Calculated properties

Sr₂GdO₄ [Pbam], single Gd ↔ Sr site swap, charge: 0 / r2SCAN / energy to exchange two nearby atoms 0.81 eV
BaLaMnO₄ [Pnma] / r²SCAN+U / elastic constant (C44) 65.9 GPa / elastic constant (C55) 58.4 GPa / elastic constant (C66) 55.6 GPa